DFT results

Within optB86b-vdW, monoclinic niobium ditelluride [C2/m] is found to have a cell volume V of 471.2 Å³ and a number of atoms in the cell of 18.
cubic double perovskite barium zinc tungstate was studied in PBE+D3, where its cell volume V equals 539.2 Å³ and its number of formula units Z equals 4.
niobium diphosphide (NbP2) [I4/mmm] was studied in PBEsol, where its cell volume V equals 83.83 Å³ and its number of atoms in the cell equals 6.
Within r²SCAN, Y2HgP2Br2 [R3m] is found to have a cell volume V (hexagonal axes, Z = 6) of 1249 Å³.
Nb3Fe8Al [P3m1] was studied in r²SCAN, where its cell volume V equals 161.6 Å³ and its number of formula units Z equals 1.
Within PET-OMAD-S (machine-learned potential), Cd2Zn4TeSSe4 [P1] is found to have a cell volume V of 293.5 Å³, a number of formula units Z of 1 and a volume per atom of 24.46 Å³.
CrAu7Bi [C2/m] was studied in r²SCAN, where its cell volume V (144 atoms) equals 2799 Å³ and its volume per atom equals 19.44 Å³.
Within PET-MAD-S 1.6 (machine-learned potential), Na2SrSbH [P4/mmm] is found to have a cell volume V (Z = 1) of 117.9 Å³.